Simulation summary

Calculations on C20H14S2 (No. 2) with r2SCAN+rVV10 yield a mean electron mass of 9.30 m_e.
Calculations on KAuS2O8 (No. 2) with r2SCAN (remark: doubtful) yield a mean electron mass of 4.59 m_e.
With r2SCAN, we obtain for Ba5SrLu4O10Te2 (No. 107) a mean electron mass of 0.49 m_e.
Calculations on tetragonal nickel chromite with r2SCAN+U yield a mean electron mass of 2.90 m_e.
Calculations on BaTiAs2O8 (No. 164) with MS0 (remark: doubtful) yield a mean electron mass of 1.02 m_e.
Calculations on AlIn3O4 (No. 38) with PBEsol yield a mean electron mass of 0.19 m_e.
With r2SCAN+D4, we obtain for SrLi2O2 (No. 141) a mean electron mass of 0.46 m_e.
With rVV10, we obtain for OsO2F4 (P61) (+1% biaxial strain in the (0001) plane) a mean electron mass of 3.54 m_e.
Calculations on MgCdHg4S6 (No. 8) (-0.8% uniaxial strain along [100]) with PBEsol yield a mean electron mass of 0.05 m_e.
Calculations on Fe5O8 (No. 12) with r2SCAN+U yield a mean electron mass of 2.30 m_e.
Calculations on Pb2Ag2SeTeF2 (P4mm) with TASK yield a mean electron mass of 0.82 m_e.
With r2SCAN+rVV10, we obtain for Cs2SrCaI6 (No. 225) a mean electron mass of 0.58 m_e.